Computed values

KBaLaF6 (space group No. 174) by r2SCAN + SOC -> spin splitting of the valence band 0.00 meV, CB spin splitting 0.00 meV
Be3CoSe4 (space group No. 215), temperature: 300 by Boltzmann equation in r2SCAN -> r2SCAN BTE mode-averaged phonon linewidth normalized by frequency at room temperature 0.36 %, Wigner coherence term as a fraction of the total lattice thermal conductivity at room temperature (r2SCAN, Boltzmann transport) 0.59 %
BaAgF4 (space group No. 15) by r²SCAN -> B/G 2.30, speed of longitudinal sound waves 2.99 km s⁻¹, speed of sound (transverse waves) 1.57 km s⁻¹, average sound velocity 1.76 km s⁻¹, Debye temperature 206 K, minimum phonon thermal conductivity 0.53 W m-1 K-1
LiCeBe2H8 (space group No. 147) by r²SCAN -> energy separation to the next valence band of the same spin 2.21 eV, depth of the opposite-spin valence-band top below the VBM 2.24 eV
NaTm(SO4)2 (space group P21/m) by r²SCAN -> stiffness coefficient c46 12.6 GPa
Ca2AuN(110) surface (space group No. 63), slab thickness = 6.8 Å by GGA-PBEsol (remark: doubtful: the gap is so narrow that the bands may be crossed or inverted) -> calculated bandgap energy 0.11 eV
Sr2AgAl (space group No. 11) by GGA-PBEsol -> electronic DOS in a window of about ±0.2 eV centered on the Fermi energy 0.759 states/eV per atom, isotropic shear modulus μ (Hill approximation) 9.87 GPa, Young's modulus (Voigt–Reuss–Hill average) 26.68 GPa, isotropic Poisson ratio (VRH) 0.351, polycrystalline longitudinal sound velocity 3.248 km s⁻¹, vt (polycrystal) 1.556 km s⁻¹
DyPt3Si2(211) surface (space group No. 74) by r²SCAN -> work function Φ 4.55 eV
CsCrAs2S7 (space group C2) by HSE06 (remark: not the ground state) -> calculated density 2.936 g/cm³, nearest-neighbor distance averaged over all atoms 2.321 Å, lattice parameter a 8.906 Å, lattice parameter b 9.961 Å, c lattice constant 7.170 Å, conventional unit-cell parameter β 96.05 degrees
amorphous ZrO2 by r2SCAN+rVV10 (remark: a learned potential made the glass) -> ρ 5.51 g/cm³
NaLiPtF6 (space group No. 163) by r²SCAN -> minimum Pt–F interatomic distance 1.95 Å, minimum Li–F interatomic distance 2.14 Å, minimum Na–F interatomic distance 2.23 Å
Nb4FeSi(100) surface (space group No. 124), top layer a half layer of Si, then Nb by r²SCAN -> E_surf 2.65 J m⁻²